Calculations on the TiC(100)/SrCN₂(01-12) interface with r²SCAN+rVV10 (remark: this method failed a lab check: work of separation) yield an interface separation energy of 0.666 J/m2. Calculations on the LaPt₂(110)/VH₂(111) interface with r²SCAN+rVV10 yield an interface separation energy of 2.18 J/m2, a shortest interatomic distance across the interface of 1.76 Å and a contact potential Vc of -1.38 eV. Calculations on the W₂C(010)/ZrS₃(001) interface with r²SCAN+rVV10 (remark: this method failed a lab check: work of separation) yield an interface separation energy of 2.56 J/m2. With r²SCAN+rVV10, we obtain for P42/nmc HfO2(001) on Pnma Ca2Si(001) an interface separation energy of 1.30 J/m2, a shortest interatomic distance across the interface of 2.32 Å and an interface dipole Δ of 1.29 eV. With r²SCAN+rVV10, we obtain for the Pd(100)/HoS(100) interface an interface separation energy of 3.33 J/m2, a shortest interatomic distance across the interface of 2.85 Å and a contact potential Vc of 2.77 eV. With r²SCAN+rVV10, we obtain for Ama2 Sr2GeSe4(100) on Pnma GeSe(001) an interface separation energy of 0.47 J/m2, a shortest interatomic distance across the interface of 2.84 Å and an interface dipole Δ of -1.14 eV. Calculations on the Cu₃Sn(001)/LaZn₅(10-10) interface with r²SCAN+rVV10 yield an interface separation energy of 2.73 J/m2, a shortest interatomic distance across the interface of 2.33 Å and a contact potential Vc of 0.615 eV. Calculations on the Ta₂O₅(100)/MgF₂(110) interface with r²SCAN+rVV10 yield an interface separation energy of 0.97 J/m2, a shortest interatomic distance across the interface of 2.01 Å and an interface dipole Δ of -0.21 eV. With r²SCAN+rVV10, we obtain for the HfO₂(010) (Pbca)/BaSb₂O₆(10-11) interface an interface separation energy of 1.99 J/m2 and a shortest interatomic distance across the interface of 1.96 Å. Calculations on the YIr₂(111)/Zr₂Ni(110) interface with r²SCAN+rVV10 yield an interface separation energy of 5.11 J/m2, a shortest interatomic distance across the interface of 2.51 Å and a contact potential Vc of -0.07 eV. Calculations on the GaAs(100)/AgBr(100) interface with r²SCAN+rVV10 yield an interface separation energy of 0.843 J/m2, a shortest interatomic distance across the interface of 2.63 Å and an interface dipole Δ of 0.509 eV. With r²SCAN+rVV10, we obtain for the AuSn₄(010)/MoP(10-10) interface an interface separation energy of 1.18 J/m2, a shortest interatomic distance across the interface of 2.51 Å and a contact potential Vc of -1.13 eV. With r²SCAN+rVV10, we obtain for P63mc CdSe(0001)A on Fm-3m Mg2Ge(111) an interface separation energy of 1.10 J/m2, a shortest interatomic distance across the interface of 2.59 Å and an interface dipole Δ of 1.33 eV. With r²SCAN+rVV10, we obtain for the LaSF(001)/RuS₂(100) interface an interface separation energy of 1.58 J/m2, a shortest interatomic distance across the interface of 2.56 Å and an interface dipole Δ of -0.42 eV. Calculations on the Y₂MoO₆(100)/ZnO(11-20) interface with r²SCAN+rVV10 yield an interface separation energy of 1.68 J/m2, a shortest interatomic distance across the interface of 1.91 Å and an interface dipole Δ of -0.329 eV. Calculations on the interface between Bi(0001) and HfC(001) (rock salt type) with r²SCAN+rVV10 yield a work of interfacial separation per unit area of 0.65 J/m2, a work of adhesion (limited to the metal's work of cohesion) of 0.62 J/m2, a wetting angle of 0 ° and an interlayer distance at the interface of 2.81 Å. Calculations on Fm-3m PbSe(110) on F-43m TaRuSb(110) with r²SCAN+rVV10 yield an interface separation energy of 1.96 J/m2 and a shortest interatomic distance across the interface of 2.55 Å. Calculations on the interface between Au(001) and Si-ended CoSi(111) (FeSi type) with r²SCAN+rVV10 yield a work of interfacial separation per unit area of 2.80 J/m2, a work of adhesion (limited to the metal's work of cohesion) of 2.79 J/m2 and an interlayer distance at the interface of 1.29 Å. With r²SCAN+rVV10, we obtain for the cubic NbN(100)/Zr₃GeO₈(001) interface (remark: this method failed a lab check: work of separation) an interface separation energy of 1.78 J/m2. Calculations on the K(110)/HfB₁₂(110) interface, lattice match 3 with r²SCAN+rVV10 yield an interface separation energy of 1.29 J/m2, a shortest interatomic distance across the interface of 2.87 Å and a contact potential Vc of -2.55 eV. Calculations on the YN(100)/Ca₂ZnN₂(001) interface with r²SCAN+rVV10 yield an interface separation energy of 2.40 J/m2, a shortest interatomic distance across the interface of 2.36 Å and an interface dipole Δ of 1.90 eV. Calculations on the MgAs₄(100)/CdZnTe₂(100) [zincblende (110)] interface with r²SCAN+rVV10 yield an interface separation energy of 0.27 J/m2, a shortest interatomic distance across the interface of 2.68 Å and an interface dipole Δ of -0.40 eV. Calculations on the BeO(11-20)/BiOI(001) interface with r²SCAN+rVV10 yield an interface separation energy of 0.235 J/m2, a shortest interatomic distance across the interface of 3.39 Å and an interface dipole Δ of 0.0971 eV. With r²SCAN+rVV10, we obtain for the Fe₃Si(110)/TaIr₃(110) interface an interface separation energy of 5.14 J/m2, a shortest interatomic distance across the interface of 2.51 Å and a contact potential Vc of 0.298 eV. Calculations on the MgO(100)/SrAgP(10-10) interface with r²SCAN+rVV10 yield an interface separation energy of 0.487 J/m2, a shortest interatomic distance across the interface of 2.35 Å and an interface dipole Δ of -0.702 eV. Calculations on P-3m1 La2O3(01-11) on R-3m KLaTe2(0001), fit 2 with r²SCAN+rVV10 yield an interface separation energy of 0.268 J/m2, a shortest interatomic distance across the interface of 2.68 Å and an interface dipole Δ of 0.967 eV. With r²SCAN+rVV10, we obtain for R-3 MgTiO3(0001) on F-43m ZnTe(111)A, fit 3 an interface separation energy of 0.865 J/m2, a shortest interatomic distance across the interface of 2.06 Å and an interface dipole Δ of -2.09 eV. Calculations on the ZrAl₃(101)/Ti₂AlC(0001) interface with r²SCAN+rVV10 yield an interface separation energy of 3.63 J/m2, a shortest interatomic distance across the interface of 2.54 Å and a contact potential Vc of -0.45 eV. Calculations on I4/mcm Zr2Ni(211) on R-3m TlBiS2(0001) with r²SCAN+rVV10 (remark: this method failed a lab check: work of separation) yield an interface separation energy of 2.56 J/m2. Calculations on Pm-3m TlBr(100) on I-42m Cu2CdSiTe4(001) with r²SCAN+rVV10 yield an interface separation energy of 0.23 J/m2, a shortest interatomic distance across the interface of 2.80 Å and an interface dipole Δ of -0.26 eV. Calculations on Pm-3m Ca3SnO(100) on Cmcm CaSO4(010) with r²SCAN+rVV10 yield an interface separation energy of 0.539 J/m2, a shortest interatomic distance across the interface of 2.19 Å and an interface dipole Δ of 0.0992 eV. Calculations on the GaP(110)/ZnTe(110) interface with r²SCAN+rVV10 yield an interface separation energy of 0.42 J/m2, a shortest interatomic distance across the interface of 2.32 Å and an interface dipole Δ of 0.17 eV.